Simulation summary

Crystal & Symmetry & Method & Remark & Result & experimental value \\
\hline
Pb$_{2}$HoSbO$_{6}$ & P2$_{1}$/c & HSE06 & 4f levels left out & calculated E$_{g}$ (direct) 3.84 eV & - \\
LiTaN$_{2}$ & I4$_{1}$/amd & HSE06 & - & calculated E$_{g}$ (direct) 1.01 eV & - \\
BiInSe$_{2}$I & R3m & HSE06 & - & calculated E$_{g}$ (direct) 1.48 eV & - \\
chalcopyrite zinc germanium arsenide & - & HSE06 & - & calculated E$_{g}$ (direct) 0.87 eV & band gap = 1.16 eV (chalcopyrite) \\
BiCuS2 & Pnma & HSE06 & - & calculated E$_{g}$ (direct) 1.47 eV & band gap = 1.65 eV \\
K$_{2}$Co(SeO$_{4}$)$_{2}$·2H$_{2}$O & P$\bar{1}$ & r2SCAN+U & - & calculated E$_{g}$ (direct) 3.69 eV & - \\
KZnAs & P6$_{3}$/mmc & HSE06 & - & calculated E$_{g}$ (direct) 1.16 eV & - \\
erlichmanite (osmium disulfide) & - & HSE06 & - & calculated E$_{g}$ (direct) 1.15 eV & - \\
CsInO$_{2}$ & P4/nmm & HSE06 & - & calculated E$_{g}$ (direct) 2.29 eV & - \\
SrCuAs & P6$_{3}$/mmc & HSE06 & - & calculated E$_{g}$ (direct) 0.94 eV; crystal density 5.55 g/cm3; decomposition energy (negative if stable) -138 meV atom⁻¹ & - \\
K2TiO2F2 & Fmm2 & HSE06 & - & calculated E$_{g}$ (direct) 4.60 eV & - \\
zinc aluminum selenide (ZnAl$_{2}$Se$_{4}$) & Pm & HSEsol & - & calculated E$_{g}$ (direct) 2.09 eV; crystal density 4.37 g/cm3 & ZnAl2Se4 (I-4): band gap = 3.5 eV (single crystal, 298 K); ZnAl2Se4 (chalcopyrite type, I-4): density = 4.37 g/cm³ \\
ordered Mg$_{0.4}$Cd$_{0.6}$S & R3m & HSE06 & - & calculated E$_{g}$ (direct) 2.66 eV & - \\
RbCON$_{4}$H & P$\bar{1}$ & HSE06 & - & calculated E$_{g}$ (direct) 5.23 eV & - \\
Rb$_{3}$H$_{2}$(OH) & Cmc2$_{1}$ & HSE06 & - & calculated E$_{g}$ (direct) 4.71 eV & - \\
NaLiTe$_{2}$O$_{6}$ & R3 & r2SCAN & - & calculated E$_{g}$ (direct) 2.27 eV & - \\